tetragonal zirconium bismuth antimonide (Zr4Bi2Sb) (I-42d, no. 122) / r²SCAN / ε″ (interband, 3 eV): 12 / ε″ (interband, 5 eV): 11
tetragonal Sr-Pd-Pt-Al compound Sr2PdPt3Al4 (P-4m2, no. 115) / r²SCAN / ε″ (interband, 0.5 eV): 97 / ε″ (interband, 0.75 eV): 51 / ε″ (interband, 1 eV): 37 / ε″ (interband, 1.25 eV): 29 / ε″ (interband, 1.5 eV): 19 / ε″ (interband, 2 eV): 13